According to PBEsol, indium oxide (In2O3) in C2/m, #12 has a unit-cell volume (20 atoms) of 264.6 Å³.
According to r2SCAN, NbNi6Cd in P4/mmm has a volume of the unit cell of 97.83 Å³, a number of formula units Z of 1 and a volume per atom of 12.23 Å³.
According to r2SCAN, Sr32TaV7N32 in P1, #1 has a unit cell volume (72 atoms) of 1351 Å³ and a volume per atom of 18.77 Å³.
At the N12-SX level, WO3 in P4/nmm shows a unit cell volume (8 atoms) of 110.9 Å³ and a volume per atom of 13.86 Å³.
According to MACE-MPA-0 (machine-learned potential), PbGe2S3 in Immm, #71 has a conventional cell volume of 271.0 Å³ and a number of formula units Z of 2.
At the r2SCAN level, HgZn2F6 in P-31m shows a unit cell volume of 118.4 Å³ and a number of atoms in the cell of 9.
According to r2SCAN, TaRu4Al4 in Cmmm, #65 has a volume of the conventional unit cell (36 atoms) of 504.0 Å³.
At the PBE+D3(BJ) level, Ag2Bi in P6/mmm shows a cell volume V of 65.71 Å³, a number of atoms in the cell of 3 and a volume per atom of 21.90 Å³.